DFT results

monoclinic Mg3Fe3(AsO4)4 in P21/c, monoclinic
functional: r2SCAN+U
O 2p orbital occupancy per atom: 5.1
centroid of the occupied O 2p PDOS (E_VBM = 0): -4.18 eV